Simulation summary

Within LAK, Ba1 Cs1 F3 (R3c) is found to have a theoretical band gap of 6.08 eV. chalcopyrite AgAlS2 (I-42d) was studied in r²SCAN, where its elastic compliance sum S11 + S12 at 0 K equals 16.2 1/TPa, its elastic compliance S13 at 0 K equals -11.9 1/TPa and its elastic compliance S33 at 0 K equals 29.8 1/TPa. Within PBEsol, with HSE06's band energies, Ag1 O2 Rb1 (Cmcm) is found to have a share of electron resistivity from LA and TA phonon scattering (nearest 5%) of 0.00 %, a τm (electrons) of 4 fs, an electron mobility μe along the most favorable axis, from full electron–phonon matrix elements of 9 cm²/Vs, a thermopower magnitude at an electron density of 10¹⁸ cm⁻³ from the same model of 600 uV/K, a HSE06 electron DOS effective mass of 2.96 mₑ and an n-type weighted mobility μn(md*/m0)^(3/2) of 24 cm²/Vs. Within r2SCAN with HSE06's shift, amorphous Ge31Sb30Se25Te14 (remark: a learned potential made the glass; this method failed a lab check: Tauc gap, between like materials) is found to have a theoretical Tauc bandgap Eg of 0.286 eV. Cu1 Fe1 O5 Sc2 (Pmma) was studied in r2SCAN+U, where its spin-spiral energy gain over the lowest collinear state equals 0.0 meV per magnetic atom, its departure from collinearity between the closest mutually rotated neighbouring moments in the spiral equals 0.00 deg and its spin-spiral twist rate q equals 0 ° per nm. Ca1 Ga2 Pd4 Y1 (P-6m2) was studied in PBEsol, where its formation energy from the elements equals -0.81 eV atom⁻¹. Mg4HgS5 (R3m) (at 300 K) was studied in r²SCAN, where its median vg (heat carriers, lowest-κ direction) equals 1.4 km/s and its median relaxation time of heat-carrying phonons along the lowest-κ direction equals 40 ps. Within r²SCAN, HfSnO4 (I41md) is found to have a 2p orbital population per O atom (occupied states) of 5.0 and an occupied O 2p band center relative to the valence band maximum of -2.35 eV.